Calculated properties

When Ba2MnO4 (space group Pnma) is calculated with r2SCAN+U, the density-of-states mass of conduction electrons is 5.8 m0, the NC (300 K) is 3.5e+20 per cm³, the energy separation to the next conduction band of the same spin is 0.00 eV, the hole effective mass mh* is 21 m0, the effective hole mass for density of states calculations is 15 m0 and the effective density of states for holes at T = 300 K is 1.5e+21 per cm³.

We ran r2SCAN+rVV10 on KPbPmBr6 (space group P-31c) and found that its density-of-states mass of conduction electrons is 16 m0, its NC (300 K) is 1.7e+21 per cm³, its energy of the next conduction band above the lowest one is 0.00 eV, its hole effective mass mh* is 6.7 m0, its effective hole mass for density of states calculations is 11 m0 and its effective density of states for holes at T = 300 K is 9.3e+20 per cm³.

We ran r2SCAN on Ti3Pt4Bi4 (space group I-42m) and found that its density-of-states mass of conduction electrons is 0.51 m0, its NC (300 K) is 9e+18 per cm³, its energy of the next conduction band above the lowest one is 0.27 eV, its hole effective mass mh* is 0.68 m0, its effective hole mass for density of states calculations is 1.9 m0 and its effective density of states for holes at T = 300 K is 6.8e+19 per cm³.

When CdIn2Cl4 (space group Pbam) is calculated with r2SCAN+rVV10, the density-of-states mass of conduction electrons is 0.86 m0, the NC (300 K) is 2e+19 per cm³, the energy of the next conduction band above the lowest one is 0.04 eV, the hole effective mass mh* is 0.42 m0, the effective hole mass for density of states calculations is 0.42 m0 and the effective density of states for holes at T = 300 K is 6.8e+18 per cm³.

We ran r2SCAN+rVV10 on Cs2LiInP2 (space group Ibam) and found that its density-of-states mass of conduction electrons is 0.77 m0, its NC (300 K) is 1.7e+19 per cm³, its energy of the next conduction band above the lowest one is 0.46 eV, its hole effective mass mh* is 0.98 m0, its effective hole mass for density of states calculations is 1.3 m0 and its effective density of states for holes at T = 300 K is 3.5e+19 per cm³.

We ran r2SCAN+U+rVV10 on Bi2CoO3(SO4) (space group Pbcm) and found that its density-of-states mass of conduction electrons is 1.5 m0, its NC (300 K) is 4.5e+19 per cm³, its energy separation to the next conduction band of the same spin is 0.12 eV, its hole effective mass mh* is 5.6 m0, its effective hole mass for density of states calculations is 8.5 m0 and its effective density of states for holes at T = 300 K is 6.2e+20 per cm³.

When Rb3KTl4Cl8 (space group R-3m) is calculated with r2SCAN+rVV10, the density-of-states mass of conduction electrons is 0.50 m0, the NC (300 K) is 8.8e+18 per cm³, the energy of the next conduction band above the lowest one is 0.43 eV, the hole effective mass mh* is 4.4 m0, the effective hole mass for density of states calculations is 8.9 m0 and the effective density of states for holes at T = 300 K is 6.7e+20 per cm³.

When C2H8N4O6Zn (space group P-1) is calculated with r2SCAN+rVV10, the density-of-states mass of conduction electrons is 12 m0, the NC (300 K) is 1e+21 per cm³, the energy of the next conduction band above the lowest one is 0.14 eV, the hole effective mass mh* is 13 m0, the effective hole mass for density of states calculations is 15 m0 and the effective density of states for holes at T = 300 K is 1.5e+21 per cm³.

We ran r2SCAN on Ag2PbP2O7 (space group P-1) and found that its density-of-states mass of conduction electrons is 1.7 m0, its NC (300 K) is 5.5e+19 per cm³, its energy of the next conduction band above the lowest one is 1.49 eV, its hole effective mass mh* is 6.9 m0, its effective hole mass for density of states calculations is 8.1 m0 and its effective density of states for holes at T = 300 K is 5.8e+20 per cm³.

When CsMgAuS2 (space group Cmme) is calculated with r2SCAN+rVV10, the density-of-states mass of conduction electrons is 0.43 m0, the NC (300 K) is 7.1e+18 per cm³, the energy of the next conduction band above the lowest one is 0.52 eV, the hole effective mass mh* is 0.57 m0, the effective hole mass for density of states calculations is 1.6 m0 and the effective density of states for holes at T = 300 K is 5.2e+19 per cm³.

We ran r2SCAN+rVV10 on C18H16CoN6O2S2 (space group P-1) and found that its density-of-states mass of conduction electrons is 12 m0, its NC (300 K) is 1e+21 per cm³, its energy separation to the next conduction band of the same spin is 0.44 eV, its spin splitting between the conduction band edges is 0.51 eV, its hole effective mass mh* is 9.5 m0 and its intralayer hole effective mass is 11 m0.

We ran r2SCAN on K4CuGe2O7 (space group P-1) and found that its density-of-states mass of conduction electrons is 21 m0, its NC (300 K) is 2.4e+21 per cm³, its energy separation to the next conduction band of the same spin is 0.92 eV, its effective hole mass for density of states calculations is 19 m0, its effective density of states for holes at T = 300 K is 2e+21 per cm³ and its energy separation to the next valence band of the same spin is 0.80 eV.

When ScGa7N8 (space group Cm) is calculated with r2SCAN, the density-of-states mass of conduction electrons is 0.21 m0, the NC (300 K) is 2.4e+18 per cm³, the energy of the next conduction band above the lowest one is 1.94 eV, the hole effective mass mh* is 1.8 m0, the effective hole mass for density of states calculations is 2.8 m0 and the effective density of states for holes at T = 300 K is 1.2e+20 per cm³.

When AgMgInSe3 (space group Cm) is calculated with r2SCAN+rVV10, the density-of-states mass of conduction electrons is 0.14 m0, the NC (300 K) is 1.3e+18 per cm³, the energy of the next conduction band above the lowest one is 2.25 eV, the hole effective mass mh* is 0.78 m0, the effective hole mass for density of states calculations is 2.1 m0 and the effective density of states for holes at T = 300 K is 7.4e+19 per cm³.

We ran r2SCAN+rVV10 on Al2TeSeCl2 (space group Cm) and found that its density-of-states mass of conduction electrons is 0.88 m0, its NC (300 K) is 2.1e+19 per cm³, its energy of the next conduction band above the lowest one is 0.95 eV, its hole effective mass mh* is 0.61 m0, its effective hole mass for density of states calculations is 3.2 m0 and its effective density of states for holes at T = 300 K is 1.4e+20 per cm³.

We ran r2SCAN on AgCu3O4 (space group P42/m) and found that its density-of-states mass of conduction electrons is 5.7 m0, its NC (300 K) is 3.4e+20 per cm³, its energy separation to the next conduction band of the same spin is 0.00 eV, its hole effective mass mh* is 3.3 m0, its effective hole mass for density of states calculations is 5.3 m0 and its effective density of states for holes at T = 300 K is 3.1e+20 per cm³.

When NaAuNpTe3 (space group Cmcm) is calculated with r2SCAN+rVV10, the density-of-states mass of conduction electrons is 4.6 m0, the NC (300 K) is 2.5e+20 per cm³, the energy separation to the next conduction band of the same spin is 0.00 eV, the hole effective mass mh* is 1.3 m0, the effective hole mass for density of states calculations is 3.7 m0 and the effective density of states for holes at T = 300 K is 1.8e+20 per cm³.

When Rb2TcF7 (space group Pmmn) is calculated with r2SCAN, the density-of-states mass of conduction electrons is 34 m0, the NC (300 K) is 5.1e+21 per cm³, the energy separation to the next conduction band of the same spin is 0.00 eV, the effective hole mass for density of states calculations is 28 m0, the effective density of states for holes at T = 300 K is 3.8e+21 per cm³ and the energy separation to the next valence band of the same spin is 0.00 eV.

When K3BrCl2 (space group P-3m1) is calculated with r2SCAN+rVV10, the density-of-states mass of conduction electrons is 0.42 m0, the NC (300 K) is 6.9e+18 per cm³, the energy of the next conduction band above the lowest one is 1.35 eV, the hole effective mass mh* is 4.4 m0, the effective hole mass for density of states calculations is 7.3 m0 and the effective density of states for holes at T = 300 K is 4.9e+20 per cm³.

We ran r2SCAN on KZn(HSO4)(SO4)·2H2O (space group P1) and found that its density-of-states mass of conduction electrons is 0.53 m0, its NC (300 K) is 9.7e+18 per cm³, its energy of the next conduction band above the lowest one is 2.36 eV, its hole effective mass mh* is 14 m0, its effective hole mass for density of states calculations is 12 m0 and its effective density of states for holes at T = 300 K is 1.1e+21 per cm³.

We ran r2SCAN+rVV10 on RbCaBiBr6 (space group P312) and found that its density-of-states mass of conduction electrons is 1.6 m0, its NC (300 K) is 5e+19 per cm³, its energy of the next conduction band above the lowest one is 0.29 eV, its hole effective mass mh* is 8.8 m0, its effective hole mass for density of states calculations is 8.6 m0 and its effective density of states for holes at T = 300 K is 6.3e+20 per cm³.

We ran r2SCAN+U on Cu2CoMn3(PO4)6 (space group P1) and found that its density-of-states mass of conduction electrons is 3.5 m0, its NC (300 K) is 1.7e+20 per cm³, its energy separation to the next conduction band of the same spin is 0.10 eV, its spin splitting between the conduction band edges is 0.55 eV, its hole effective mass mh* is 4.3 m0 and its effective hole mass for density of states calculations is 3.7 m0.

When CaNbO3 (space group P-1) is calculated with r2SCAN, the density-of-states mass of conduction electrons is 3.4 m0, the NC (300 K) is 1.5e+20 per cm³, the energy of the next conduction band above the lowest one is 0.71 eV, the hole effective mass mh* is 2.6 m0, the effective hole mass for density of states calculations is 4.5 m0 and the effective density of states for holes at T = 300 K is 2.4e+20 per cm³.

We ran r2SCAN+rVV10 on C5H13N3O5 (space group P21) and found that its density-of-states mass of conduction electrons is 7.5 m0, its NC (300 K) is 5.2e+20 per cm³, its energy of the next conduction band above the lowest one is 0.00 eV, its hole effective mass mh* is 46 m0, its effective hole mass for density of states calculations is 17 m0 and its effective density of states for holes at T = 300 K is 1.7e+21 per cm³.

We ran r2SCAN on Cs3Hg2PdF9 (space group P-3m1) and found that its density-of-states mass of conduction electrons is 0.46 m0, its NC (300 K) is 7.9e+18 per cm³, its energy separation to the next conduction band of the same spin is 0.27 eV, its hole effective mass mh* is 1.1 m0, its effective hole mass for density of states calculations is 2.3 m0 and its effective density of states for holes at T = 300 K is 8.8e+19 per cm³.